| crystal | symmetry | system | theory | surface ionisation energy I at the semilocal level [eV] | surface semilocal EA [eV] |
|---|---|---|---|---|---|
| Ga3CuAs2Te2 | P-4m2, #115 | (114) slab | r2SCAN+rVV10 | 4.66 | 4.11 |